Calculated properties

Task: estimate the r2SCAN result for ZnGa2Se2S2 [C2] (at 600 K).
Answer: median heat-carrier MFP 61 nm, median vg of heat-carrying phonons 2.4 km/s and median lifetime of heat-carrying phonons 23 ps

Task: estimate the r2SCAN result for Pd₃Ti₂ [Cmcm, #63] (T/K = 300).
Answer: median heat-carrier MFP 7.0 nm, median vg of heat-carrying phonons 1.9 km/s and median lifetime of heat-carrying phonons 3.8 ps

Q: What does r2SCAN give for BiInNi₂Zr₂ [I4̄2d, #122] (T/K = 300)?
A: The median heat-carrier MFP is 65 nm, the median vg of heat-carrying phonons is 2.6 km/s and the median lifetime of heat-carrying phonons is 23 ps.

Task: estimate the r²SCAN+U result for CaMnSi2O6 [C2/c] (at 300 K).
Answer: median heat-carrier MFP 14 nm, median vg of heat-carrying phonons 3.6 km/s and median lifetime of heat-carrying phonons 4.1 ps

Q: What does r2SCAN give for 6H-TcBaO₃ (T/K = 600)?
A: The median heat-carrier MFP is 15 nm, the median vg of heat-carrying phonons is 3.0 km/s and the median lifetime of heat-carrying phonons is 5.6 ps.

Task: estimate the r2SCAN result for half-Heusler SnAuSc (T/K = 600).
Answer: median heat-carrier MFP 56 nm, median vg of heat-carrying phonons 2.1 km/s and median lifetime of heat-carrying phonons 24 ps

Q: What does r2SCAN give for Ru₂CaBa₃O₉ [P3̄m1, #164] (T/K = 300)?
A: The median heat-carrier MFP is 31 nm, the median vg of heat-carrying phonons is 2.8 km/s and the median lifetime of heat-carrying phonons is 9.6 ps.

Q: What does r2SCAN give for Hf₃Ba₄O₁₀ [I4/mmm, #139] (T/K = 600)?
A: The median heat-carrier MFP is 5.9 nm, the median vg of heat-carrying phonons is 2.8 km/s and the median lifetime of heat-carrying phonons is 2.6 ps.

Q: What does r2SCAN give for double perovskite strontium aluminum niobate (T/K = 300)?
A: The median heat-carrier MFP is 6.5 nm, the median vg of heat-carrying phonons is 3.7 km/s and the median lifetime of heat-carrying phonons is 1.9 ps.

Q: What does r2SCAN give for ZnIr2Se4 [Fd-3m] (at 600 K)?
A: The median heat-carrier MFP is 81 nm, the median vg of heat-carrying phonons is 2.2 km/s and the median lifetime of heat-carrying phonons is 33 ps.

Task: estimate the r²SCAN+rVV10 result for Hg2WO4 [C2/c] (at 300 K).
Answer: median heat-carrier MFP 22 nm, median vg of heat-carrying phonons 1.7 km/s and median lifetime of heat-carrying phonons 15 ps

Q: What does r2SCAN give for La4NS3Cl3 [P63mc] (at 300 K)?
A: The median heat-carrier MFP is 19 nm, the median vg of heat-carrying phonons is 1.9 km/s and the median lifetime of heat-carrying phonons is 8.2 ps.

Task: estimate the r2SCAN result for InSrAsO [P6₃mc, #186] (T/K = 300).
Answer: median heat-carrier MFP 26 nm, median vg of heat-carrying phonons 2.1 km/s and median lifetime of heat-carrying phonons 12 ps

Q: What does r2SCAN give for Y6RuO12 [R-3] (at 300 K)?
A: The median heat-carrier MFP is 31 nm, the median vg of heat-carrying phonons is 3.4 km/s and the median lifetime of heat-carrying phonons is 7.8 ps.

Task: estimate the r²SCAN+U result for InFeTeO₆ [P4₂nm, #102] (T/K = 600).
Answer: median heat-carrier MFP 30 nm, median vg of heat-carrying phonons 3.5 km/s and median lifetime of heat-carrying phonons 7.1 ps

Q: What does r²SCAN+U+rVV10 give for FeSr₂O₃Br [P4/nmm, #129] (T/K = 300)?
A: The median heat-carrier MFP is 24 nm, the median vg of heat-carrying phonons is 2.6 km/s and the median lifetime of heat-carrying phonons is 8.6 ps.